{"formula": "Ca2Pd2Si (calcium palladium silicide)", "sg": "#43", "case": "neutral Ca vacancy, Ca-rich", "xc": "DFT (r2SCAN)", "formation energy [eV]": 1.99}
{"formula": "a-Si0.8B0.2O0.438N0.975", "xc": "r²SCAN+rVV10", "remark": "a learned potential made the glass", "constant-volume specific heat (harmonic approximation, 100 K) [kJ/(kg K)]": 0.183, "constant-volume specific heat (harmonic approximation, 150 K) [kJ/(kg K)]": 0.336, "constant-volume specific heat (harmonic approximation, 200 K) [kJ/(kg K)]": 0.479, "constant-volume specific heat (harmonic approximation, 250 K) [kJ/(kg K)]": 0.606, "constant-volume specific heat (harmonic approximation, 300 K) [kJ/(kg K)]": 0.716, "constant-volume specific heat (harmonic approximation, 400 K) [kJ/(kg K)]": 0.885}
{"formula": "matlockite-type bismuth oxyiodide", "xc": "r²SCAN+rVV10 shifted to the HSE06 gap", "RI at 589 nm (polarization ⊥ c)": 2.94, "refractive index for 589 nm light polarised parallel to the c-axis": 2.65}
{"formula": "BaGaAs (barium gallium arsenide)", "sg": "#156", "case": "on the lattice of BaGaSb", "xc": "mTASK", "calculated lowest direct band-gap energy E_dir [eV]": 1.355}
{"formula": "CH4N2Se", "sg": "#62", "xc": "rVV10", "conduction-band effective mass [mₑ]": 1.50}
{"formula": "Cs4Au6S5 (cesium gold sulfide)", "sg": "#157", "case": "at 300 K", "xc": "r²SCAN+rVV10", "lattice thermal conductivity (kL) [W m-1 K-1]": 0.49, "isotopically pure κph [W m-1 K-1]": 0.49, "lattice thermal conductivity κL for 100 nm grains [W m-1 K-1]": 0.44, "lattice thermal diffusivity [mm²/s]": 0.40, "volumetric heat capacity at constant volume [MJ/(m³ K)]": 1.24, "heat-capacity-weighted anharmonic phonon linewidth as a percentage of frequency": 3.8}
{"formula": "3R-ZrCl2", "sg": "R3m", "xc": "r²SCAN+rVV10 and r²SCAN", "dimensionless Fröhlich coupling strength for electrons": 0.097, "electron polaron stabilization energy [meV]": 3.4, "electron effective mass including polaronic renormalisation [mₑ]": 0.82, "hole–LO-phonon Fröhlich coupling αh": 0.118, "hole polaron binding energy [meV]": 4.4, "hole effective mass including the polaron correction [mₑ]": 0.74}
{"formula": "AgPdMoO5 (silver palladium molybdenum oxide)", "sg": "#15", "xc": "DFT (r2SCAN)", "volume magnetization μ0M [T]": 0.095, "spin polarisation P(EF) [%]": -100}